PBEsol predicts that InMnGaBr6 (P312, No. 149) (remark: another spin order may be lower) has a net moment of 5.00 μB/formula unit.
r²SCAN+U predicts that Pb3VO5 (Cmcm, No. 63) (remark: the magnetic order is undecided) has a total magnetic moment of 1.00 μB/formula unit.
r2SCAN predicts that YNiF7 (P21, No. 4) has a total magnetic moment per formula unit of 0.00 μB.
r²SCAN+rVV10 gives α-SnF2 a total magnetic moment per formula unit of 0.00 μB.